Q: What does PBEsol give for HfZr3Si2C6 (P3m1)?
A: The unit cell volume is 169.1 Å³ and the number of atoms in the cell is 12.

Task: estimate the PBEsol result for Ta2Co (I4/mcm).
Answer: unit cell volume (Z = 4) 180.7 Å³

Q: What does HSEsol give for TiAuCuZn (F-43m)?
A: The cell volume V is 230.6 Å³ and the number of formula units Z is 4.

Q: What does r2SCAN+rVV10 give for Ti4Ni2Tl (I4/mmm)?
A: The unit cell volume (14 atoms) is 218.8 Å³ and the volume per atom is 15.63 Å³.

Q: What does r2SCAN+rVV10 give for Cs5AgI4 (P4/m)?
A: The unit cell volume (10 atoms) is 461.2 Å³.

Task: estimate the HSE06 result for Sn2Ge2SSe2Te (Pmm2).
Answer: unit cell volume 209.5 Å³ and number of atoms in the cell 8

Q: What does PBEsol give for ZrTi3Si2 (Fmm2)?
A: The volume of the conventional unit cell is 386.0 Å³ and the number of atoms in the cell is 24.

Task: estimate the PBEsol result for CaCu4Tl (F-43m).
Answer: unit-cell volume (24 atoms) 369.6 Å³ and volume per atom 15.40 Å³

Task: estimate the MACE-MPA-0+D3(BJ) (machine-learned potential) result for Li2SnO3 (Cmc21).
Answer: unit cell volume (Z = 4) 286.0 Å³

Task: estimate the PBE+U result for MnCo3Ge2O8 (Imma).
Answer: cell volume V 619.4 Å³ and number of atoms in the cell 56

Task: estimate the MS2 result for BiTeI (P3m1).
Answer: unit-cell volume (3 atoms) 118.6 Å³

Q: What does r²SCAN give for Tl3SbS3 (R3m)?
A: The cell volume (hexagonal axes) is 608.8 Å³, the number of formula units Z is 3 and the volume per atom is 28.99 Å³.

Q: What does r2SCAN+rVV10 give for GeI2 (R-3m)?
A: The cell volume V (hexagonal axes, 9 atoms) is 322.0 Å³ and the volume per atom is 35.78 Å³.

Task: estimate the r²SCAN result for BaPdCuGa (R3m).
Answer: unit cell volume (hexagonal axes, 12 atoms) 280.2 Å³ and volume per atom 23.35 Å³

Q: What does r²SCAN give for LaWO4Cl (Pnma)?
A: The cell volume V (Z = 4) is 448.0 Å³ and the volume per atom is 16.00 Å³.

Q: What does PET-OMat-S (machine-learned potential) give for CoAuAgGa (P4mm)?
A: The unit cell volume is 61.00 Å³ and the number of atoms in the cell is 4.